Task: estimate the r2SCAN result for CoHf3In2Zr3 in P-62m.
Answer: formation energy -0.29 eV/atom

Q: What does r²SCAN+rVV10 give for Ge2Se3 in Cmc2_1?
A: The calculated least direct gap is 1.08 eV.

Q: What does r²SCAN+rVV10 give for GaPd4Si3 in R3?
A: The volume is 14.1 Å³/atom.

Task: estimate the r²SCAN+D3(BJ) result for a sheet of CdMoO6Te in P-42_1m (number of layers: 2).
Answer: cleavage energy 0.56 J/m2